We ran r2SCAN+rVV10 on Be(0001) on Zr-ended ZrB2(0001) (aluminium diboride structure) and found that its interfacial work of separation is 4.10 J m-2, its effective work of adhesion min(W_sep, 2γ_metal) is 3.99 J m-2, its Young–Dupré contact angle is 0 degrees and its interface spacing is 2.27 Å.
When orthorhombic YF3 (010)/cubic HfO2 (110) is calculated with r2SCAN+rVV10, the interfacial work of separation is 1.27 J m-2, the minimum interfacial distance is 2.03 Å and the interface dipole barrier is 0.654 eV.
We ran r2SCAN+rVV10 on rhombohedral CaCO3 (10-14)/rhombohedral CaMgC2O6 (10-14) and found that its interfacial work of separation is 1.21 J m-2, its minimum interfacial distance is 2.05 Å and its interface dipole barrier is 0.0357 eV.
When MgO (001) with a Sr (111) overlayer is calculated with r2SCAN+rVV10 (remark: this method failed its lab check), the interfacial work of separation is 0.31 J m-2, the effective work of adhesion min(W_sep, 2γ_metal) is 0.31 J m-2 and the Young–Dupré contact angle is 106 degrees.